Calculated properties

Within r²SCAN, MnBi2VO6 in C2/c (remark: another spin order may be lower) is found to have a net magnetic moment of 6.0 μB per formula unit. Within r²SCAN+U, TiV2O5 in C2/c (remark: the magnetic order is undecided) is found to have a net magnetic moment of 4.0 μB/formula unit. Within r²SCAN+U, GaTi3O6 in Pmma is found to have a total magnetic moment per formula unit of 0.00 μB. ZrNiSb in Pnma was studied in r²SCAN, where its total spin moment per formula unit equals 0.00 μB. Within HSE06, Fe6InSb in P4/mmm (remark: another spin order may be lower) is found to have a magnetic moment of 17.19 μB per formula unit. Within RPBE, gupeiite (Fe3Si) is found to have a total magnetic moment of 5.08 μB/formula unit. Within r²SCAN+rVV10, RbRu2P2 in I4/mmm is found to have a net magnetic moment of 0.00 μB per formula unit. TlSbSe2 in P21/m was studied in r²SCAN, where its magnetic moment equals 0.00 μB/formula unit. BaMn2Bi2 in I4/mmm was studied in HSE06 (remark: not the ground state), where its total magnetic moment equals 9.45 μB/formula unit. Within r²SCAN, FeAlO3 in R32 is found to have a net magnetic moment of 0.00 μB/formula unit. Hf3TiBr10I2 in Cm was studied in HSE12s (remark: another spin order may be lower), where its net magnetic moment equals 2.00 μB per formula unit. SrZn2O3 in Cmc2_1 was studied in HSEsol, where its total spin moment per formula unit equals 0.00 μB. FeCoB8 in P2/m was studied in r²SCAN, where its net magnetic moment equals 1.51 μB/formula unit. Within r²SCAN, CuZn2AlS4 in Pmn2_1 is found to have a net magnetic moment of 0.00 μB/formula unit. Within HSEsol, TlCdI3 in Pnma is found to have a total spin moment of 0.00 μB per formula unit. B3AsP2 in Imm2 was studied in r²SCAN+rVV10, where its total spin moment equals 0.00 μB per formula unit. ScAl2 in I4_1/amd was studied in r²SCAN, where its magnetic moment equals 0.00 μB/formula unit. CdHfN2 in R-3m was studied in r²SCAN+rVV10, where its magnetic moment equals 0.00 μB/formula unit. Zr8MnGa2 in Immm was studied in r²SCAN, where its magnetic moment equals 0.00 μB/formula unit. Within r²SCAN, V5Mn6Si in Cmmm (remark: doubtful) is found to have a magnetic moment of 5.03 μB/formula unit. Within optB86b-vdW, PbBi2O4 in P2_1 is found to have a magnetic moment per formula unit of 0.00 μB. Within r²SCAN+rVV10, KAg3Se2 in C2/m is found to have a magnetic moment of 0.00 μB per formula unit. Within r²SCAN+U, NiGeO3 in Pnma is found to have a net moment per formula unit of 0.00 μB. CdInCrS4 in Imma was studied in r²SCAN, where its magnetic moment equals 0.00 μB per formula unit. Within LDA, MnFeSeTe in Pmm2 (remark: another spin order may be lower) is found to have a total magnetization per formula unit of 3.51 μB. CaTm3HO2F6 in P2_1/m was studied in r²SCAN (remark: 4f moments left out), where its magnetic moment equals 0.00 μB per formula unit. GaAl(PO4)2 in C2 was studied in r²SCAN, where its total magnetic moment equals 0.00 μB per formula unit. SrTeS2 in P-421m was studied in r²SCAN+rVV10, where its magnetic moment per formula unit equals 0.00 μB. Within r²SCAN+rVV10, Cr4Sb2P3 in Pm is found to have a magnetic moment of 2.22 μB per formula unit. CaTm5MgS8 in Immm was studied in PBEsol (remark: 4f moments left out), where its total spin moment equals 0.00 μB per formula unit. PtSi2S6 in P-31m was studied in r²SCAN+rVV10, where its net moment per formula unit equals 0.00 μB. Cs2CaTa2O7 in Imm2 was studied in r²SCAN, where its total magnetic moment equals 0.00 μB/formula unit.